Crystal  Space group  Method  Unit cell volume [Å³]  Number of atoms in the cell  Volume per atom [Å³]
Al4Cu2Ni3Pt  P3m1  PET-OMat-S (machine-learned potential)  140.1  10  14.01